Simulation summary

C49H26 (space group P1); r2SCAN+rVV10 shifted to the HSE06 gap; refractive index at 589 nm in a direction 29° from the a axis: 1.65; index of refraction at 589 nm for light polarized 16° from the c-axis: 2.47; refractive index at 589 nm nearly normal to the ac plane: 3.07
Li2ZnTi3O8 (space group P4332); GGA-PBEsol; calculated smallest direct band-gap energy Eg,dir: 3.05 eV
VRh6Ir (space group P4/mmm); r2SCAN meta-GGA; Rh–Rh nearest-neighbor distance: 2.65 angstrom; distance between the nearest vanadium and rhodium atoms: 2.67 angstrom; distance between the nearest rhodium and iridium atoms: 2.68 angstrom
ordered Mg0.5Cd0.5Te0.25S0.75 (space group Cm); r2SCAN meta-GGA; average volume per atom: 26.4 Å³/atom
ScSeF (space group Cmcm); r2SCAN meta-GGA; S-wave velocity of the polycrystalline material: 2.900 km s⁻¹; Debye characteristic temperature from elastic data: 365.2 K
Pb5Se4Te (space group R-3m); HISS; calculated electronic band gap: 0.94 eV
Sr2AuP (space group R3m); TASK; effective mass of electrons: 0.46 m_e
ScV2O6 (space group Cm); r2SCAN+U; bulk modulus K: 47 GPa
Ag2HgSiTe4 (space group I-4); HSE06 hybrid DFT; calculated smallest direct band-gap energy Eg,dir: 1.17 eV
YBi(PO4)2 (space group I-4m2), N-for-O substitution (N_O), 8i position, fractional coordinates 0.17, 0, 0.66; r2SCAN with HSE06 band edges; emission FWHM at 300 K for electron capture in charge state 0: 0.81 eV
InAlP2 (space group P-4m2); r2SCAN meta-GGA; energy spacing of the two uppermost valence bands: 0.00 eV
vanadium ferrite (Fe2VO4) (space group C2/m); r2SCAN+U; 300 K effective density of valence-band states NV: 1.4e+20 cm^-3; E(VB) − E(VB−1) in the spin channel of the valence-band maximum: 0.09 eV; energy offset to the valence-band maximum of the other spin channel: 0.31 eV
CoNi14Cu (space group Amm2); r2SCAN meta-GGA; abs(CQ) for Cu: 6.55 MHz; max. NQR freq. (Cu): 3.46 MHz
A15 vanadium-gallium; HSE06+D3; heat of formation: -0.43 eV/atom
In2GaP3 (space group P3m1); DFT-LDA; calculated electronic band gap: 0.37 eV
Zr2Mo3Si4 (space group P21/c), neutral Ar in an interstitial position (Ar_i), supercell of 36 atoms; MGGAC; density of electronic states g(E) within roughly 0.4 eV on either side of the Fermi level: 0.508 states/eV per atom
Sr3Pd2Au2Sn4 (space group Immm); r2SCAN meta-GGA; reflectivity for light of wavelength 450 nm: 42 %; reflectivity for light of wavelength 550 nm: 48 %; reflectivity for light of wavelength 633 nm: 51 %; reflectivity for light of wavelength 650 nm: 52 %
LaNi3Ga2 (space group P6/mmm); r2SCAN meta-GGA; lanthanum 5d density of states at the Fermi energy per eV per lanthanum atom: 0.74; lanthanum 4f density of states at the Fermi energy per eV per lanthanum atom: 0.052; nickel 3d density of states at the Fermi energy per eV per nickel atom: 0.48; gallium 4s density of states at the Fermi energy per eV per gallium atom: 0.040; gallium 4p density of states at the Fermi energy per eV per gallium atom: 0.26
MoPtCo (space group P21/m); GGA-PBEsol; density of electronic states g(E) within roughly 0.2 eV on either side of the Fermi level: 0.857 states/eV per atom; spin polarization near the Fermi level: -21.94 %; Hill shear modulus: 123.5 GPa; Young's modulus (Voigt–Reuss–Hill average): 323.6 GPa; maximum local spin moment: 0.644 Bohr magnetons; Hill-averaged Poisson ratio: 0.310
K2In2B2P4O16(OH)2 (space group P-1); r2SCAN meta-GGA; mean K Bader volume: 19.3 Å^3; mean In Bader volume: 11.4 Å^3; mean H Bader volume: 2.7 Å^3; mean B Bader volume: 1.1 Å^3; mean P Bader volume: 2.7 Å^3; mean O Bader volume: 15.5 Å^3
CrVO3 (space group P1); r2SCAN+U; mh* (3° from a): 5.8 m_e; hole eff. mass (9° from c): 45 m_e
Sc3FeGa3Ge2 (space group P-62m), under biaxial strain of +2% in the (10-10) plane; r2SCAN meta-GGA; unit cell dimension c: 4.038 angstrom; mass per unit volume: 5.811 g/cm^3; mean nearest-neighbour (NN) spacing: 2.591 angstrom; minimum distance from Ga to its nearest neighbors: 2.534 angstrom; distance from Ga to its farthest first-shell neighbor: 2.681 angstrom; (10-10) out-of-plane strain: -1.336 %
ZrCu8In3 (space group P3m1); r2SCAN meta-GGA; ⟨q_Bader⟩(Zr): 1.54 e; ⟨q_Bader⟩(Cu): -0.29 e; ⟨q_Bader⟩(In): 0.27 e
Mn2C (space group I4/mcm); DFT-LDA; density of electronic states g(E) within roughly 0.4 eV on either side of the Fermi level: 1.368 states/eV per atom; spin polarization near the Fermi level: 5.88 %; maximum local spin moment: 0.335 Bohr magnetons
AsTeSe4(2 0 1) surface (space group C2/m); r2SCAN+rVV10; surface energy per unit area: 0.27 J m-2
paraelectric strontium bismuth tantalum oxide(1 0 3) surface (space group I4/mmm); r2SCAN meta-GGA; surface energy per unit area: 1.11 J m-2
Ta2AsP (space group Pmc21), on the lattice of Mo2AsP; HSE06 hybrid DFT; density of electronic states g(E) within roughly 0.2 eV on either side of the Fermi level: 0.194 states/eV per atom
Ti5In (space group Cmmm); AM05; calculated electronic band gap: 0.00 eV
Mg2Al (space group Pnma); EAM (force field) (remark: doubtful: it relaxed to a cell whose proportions differ from the given one's by over 8%); Debye characteristic temperature from elastic data: 396.9 K
Zr4CoPt3Ge4 (space group Pm); PET-OMat-S (machine-learned potential); heat of formation: -0.92 eV/atom
Sr6SnO8 (space group Fm-3m), 600 K; r2SCAN meta-GGA; frequency at 50% cumulative lattice thermal conductivity for 100 nm grains: 68 cm⁻¹; frequency at 90% cumulative lattice thermal conductivity for 100 nm grains: 195 cm⁻¹
Ta2V0.667Ni0.333O6 (space group P42/mnm), randomly substituted solid solution; HSE06 hybrid DFT; calculated electronic band gap: 1.58 eV